{"formula": "Ge2 Si1 Sn2", "sg": "R3m", "xc": "r2SCAN", "formation energy [eV/atom]": 0.1}
{"formula": "Bi1 Sb3 Te6", "sg": "C2/c", "xc": "r2SCAN", "remark": "doubtful: it includes the strain energy of another functional's geometry", "formation energy [eV/atom]": 0.0}
{"formula": "Fe2 Ga1 In1 Rh4", "sg": "P4/mmm", "xc": "PBEsol", "formation energy [eV/atom]": -0.3}
{"formula": "lanthanum calcium oxoborate", "sg": "Cm", "xc": "B3LYP", "formation energy [eV/atom]": -3.3}
{"formula": "Mn4Al4Si3Ge", "sg": "I4mm", "xc": "SevenNet-l3i5 (machine-learned potential)", "formation energy [eV/atom]": -0.3}
{"formula": "Mo1 Se2 Te2 W1", "sg": "P6̄m2", "xc": "r²SCAN+rVV10", "formation energy [eV/atom]": -0.4}
{"formula": "Hf1 Pt4 Sc1 Si2", "sg": "Amm2", "xc": "PET-OMAD-S (machine-learned potential)", "formation energy [eV/atom]": -1.1}
{"formula": "B3 C1 Zr4", "sg": "P2/m", "xc": "r2SCAN", "formation energy [eV/atom]": -0.6}